With r2SCAN+rVV10, we obtain for titanium nickel arsenide (Ti$_{2}$Ni$_{3}$As$_{4}$) (P2$_{1}$/m) an energy above the lowest-energy combination of other phases of 54 meV atom⁻¹ and a density of states at the Fermi level of 0.69 per eV per atom. Calculations on zinc manganese chromium sulfide (ZnMnCr$_{4}$S$_{8}$) (F$\bar{4}$3m) with DFT (r2SCAN) yield an energy above the lowest-energy combination of other phases of 1 meV atom⁻¹. With r2SCAN+rVV10, we obtain for lithium cadmium aluminum sulfide (LiCd$_{2}$AlS$_{4}$) (P2$_{1}$) an energy above the lowest-energy combination of other phases of 56 meV atom⁻¹. With DFT (r2SCAN), we obtain for CaZnBi$_{2}$ intermetallic (P4/nmm) (remark: with spin-orbit coupling) an energy above the lowest-energy combination of other phases of 62 meV atom⁻¹. Calculations on Zr7RhInAl (P4/mmm) with DFT (r2SCAN) yield an energy above the lowest-energy combination of other phases of 29 meV atom⁻¹ and a density of states at the Fermi level of 0.66 per eV per atom.